Calculated properties

Zn2In2S5 (P63mc, hexagonal) | r2SCAN+rVV10 | Zn 3d electron count per atom (filled states): 10 | centroid of the occupied Zn 3d PDOS (E_VBM = 0): -6.84 eV | In 5s electron count per atom (filled states): 0.9 | centroid of the occupied In 5s PDOS (E_VBM = 0): -7.45 eV | In 5p electron count per atom (filled states): 1.5 | S 3p electron count per atom (filled states): 4.9
La2Mg3Ga2 (C2/m, monoclinic) | r2SCAN meta-GGA | Ga 4p electron count per atom (filled states): 2.7 | occupied Ga 4p band centre relative to EF: -1.75 eV
Ba3Pb2PaO9 (P-3m1) | r2SCAN meta-GGA | Pa 6d electron count per atom (filled states): 1.7 | occupied Pa 6d band centre relative to EF: -5.01 eV | Pa 5f electron count per atom (filled states): 1.6 | occupied Pa 5f band centre relative to EF: -3.87 eV | O 2p electron count per atom (filled states): 4.9 | occupied O 2p band centre relative to EF: -3.86 eV
NiAu2(NH3)2(CN)4 (C2/c) | r2SCAN+rVV10 | N 2p electron count per atom (filled states): 3.9 | centroid of the occupied N 2p PDOS (E_VBM = 0): -5.37 eV | H 1s electron count per atom (filled states): 0.4 | centroid of the occupied H 1s PDOS (E_VBM = 0): -7.77 eV
VRu2Ir (Amm2, orthorhombic) | r2SCAN meta-GGA | V 3d electron count per atom (filled states): 3.8 | occupied V 3d band centre relative to EF: -2.09 eV | Ru 4d electron count per atom (filled states): 7.2 | occupied Ru 4d band centre relative to EF: -2.90 eV | Ir 5d electron count per atom (filled states): 7.8 | occupied Ir 5d band centre relative to EF: -3.67 eV
Na4Au2BiP (Amm2, orthorhombic) | r2SCAN meta-GGA | Au 5d electron count per atom (filled states): 9.7 | centroid of the occupied Au 5d PDOS (E_VBM = 0): -4.15 eV | Bi 6s electron count per atom (filled states): 1.8 | centroid of the occupied Bi 6s PDOS (E_VBM = 0): -10.53 eV | Bi 6p electron count per atom (filled states): 4.4 | centroid of the occupied Bi 6p PDOS (E_VBM = 0): -1.61 eV
PtAsSe (P213) | r2SCAN meta-GGA | Se 4p electron count per atom (filled states): 4.3 | occupied Se 4p band centre relative to EF: -4.74 eV
BaSn3I8 (R-3m, rhombohedral) | r2SCAN+rVV10 | Ba 5p electron count per atom (filled states): 6.0 | centroid of the occupied Ba 5p PDOS (E_VBM = 0): -12.69 eV | Sn 5s electron count per atom (filled states): 2.0 | centroid of the occupied Sn 5s PDOS (E_VBM = 0): -5.37 eV | Sn 5p electron count per atom (filled states): 1.7 | I 5p electron count per atom (filled states): 5.3
CaMg2Zn2In2 (R-3m, rhombohedral) | r2SCAN meta-GGA | Zn 3d electron count per atom (filled states): 10 | occupied Zn 3d band centre relative to EF: -7.62 eV | In 5s electron count per atom (filled states): 1.6 | occupied In 5s band centre relative to EF: -6.06 eV | In 5p electron count per atom (filled states): 3.9 | occupied In 5p band centre relative to EF: -2.29 eV
BaAu11Sn (C2/m, monoclinic) | r2SCAN meta-GGA | Sn 5p electron count per atom (filled states): 3.0 | occupied Sn 5p band centre relative to EF: -4.09 eV
Ca3Ni3Si2 (Pnma) | r2SCAN meta-GGA | Ni 3d electron count per atom (filled states): 9.0 | occupied Ni 3d band centre relative to EF: -2.06 eV | Si 3p electron count per atom (filled states): 3.6 | occupied Si 3p band centre relative to EF: -3.11 eV
LaPdZn2Si (Imm2, orthorhombic) | r2SCAN meta-GGA | La 5d electron count per atom (filled states): 2.5 | occupied La 5d band centre relative to EF: -2.25 eV | La 4f electron count per atom (filled states): 0.2 | occupied La 4f band centre relative to EF: -1.85 eV | Pd 4d electron count per atom (filled states): 9.4 | occupied Pd 4d band centre relative to EF: -3.25 eV